rhombohedral ScGa(BO₃)₂ in R3̄ was studied in HSE06 hybrid DFT, where its unit cell volume (hexagonal axes) equals 278.4 Å³ and its number of atoms in the cell equals 30.

monoclinic Na₆Ni₃O₁₀ in C2/m was studied in r2SCAN meta-GGA, where its unit cell volume (Z = 2) equals 412.3 Å³.

m-ZrO₂ was studied in PET-OMAD-S (machine-learned potential), where its unit cell volume (Z = 4) equals 139.3 Å³.

tetragonal Sr₂CaAu₂ in P4/mbm was studied in MACE-MPA-0 (machine-learned potential), where its unit cell volume equals 314.3 Å³ and its number of atoms in the cell equals 10.

orthorhombic ZrTe₅ in Cmcm was studied in r2SCAN+rVV10, where its unit cell volume equals 813.6 Å³ and its number of formula units Z equals 4.

CaMgMo2O8 in P2 was studied in MACE-MPA-0 (machine-learned potential), where its unit cell volume equals 149.4 Å³ and its number of formula units Z equals 1.

orthorhombic LiBa₂Sr₂Bi₃O₁₂ in Fmmm was studied in MACE-MPA-0+D3(BJ) (machine-learned potential), where its unit cell volume (Z = 4) equals 1212 Å³.

rhombohedral RbErS₂ in R3̄m was studied in r2SCAN meta-GGA, where its unit cell volume (hexagonal axes) equals 322.9 Å³ and its number of atoms in the cell equals 12.

Within DFT (PBEsol), monoclinic Cd₂Hg₂Se₃S in C2 is found to have a unit cell volume of 441.1 Å³ and a number of formula units Z of 2.

Within rev-vdW-DF2, monoclinic ordered Mo₀.₅W₀.₅O₂Cl₂ in Pm is found to have a unit cell volume of 238.0 Å³, a number of atoms in the cell of 10 and a volume per atom of 23.80 Å³.

monoclinic ordered PtGe₀.₅Si₀.₅ in P2₁/m was studied in DFT (PBEsol), where its unit cell volume equals 124.5 Å³ and its number of atoms in the cell equals 8.

monoclinic HSbTe₂ in C2/m was studied in rev-vdW-DF2, where its unit cell volume equals 450.4 Å³, its number of atoms in the cell equals 16 and its volume per atom equals 28.15 Å³.